Simulation summary

DFT (r2SCAN) run on ScRhAu₂ [I4/mmm] finished: resistivity times mean free path along worst axis = 30.3 ×10⁻¹⁶ Ω m²
r2SCAN+rVV10 run on Th₂AmAs₃ [Immm] finished: resistivity times mean free path along worst axis = 45.3 ×10⁻¹⁶ Ω m²
DFT (r2SCAN) run on Ti₄Ta₂Sn₃C₃ [C2/c] finished: resistivity times mean free path along worst axis = 29.7 ×10⁻¹⁶ Ω m²
DFT (r2SCAN) run on La2GdMg3Ir2Pd [Amm2] finished: resistivity times mean free path along worst axis = 29.6 ×10⁻¹⁶ Ω m², spin polarisation of current = -3 %
DFT (r2SCAN) run on La₂CuZn₇ [P4̄m2] finished: resistivity times mean free path along worst axis = 20.9 ×10⁻¹⁶ Ω m²
DFT (r2SCAN) run on AuHf3N2 [P63/mmc] finished: resistivity times mean free path along worst axis = 14.9 ×10⁻¹⁶ Ω m²
DFT (r2SCAN) run on Au₆SnSb₂ [Fdd2] finished: resistivity times mean free path along worst axis = 28.7 ×10⁻¹⁶ Ω m²
DFT (r2SCAN) run on Nb₂CoP [P2₁/m] finished: resistivity times mean free path along worst axis = 24.7 ×10⁻¹⁶ Ω m², spin polarisation of current = 15 %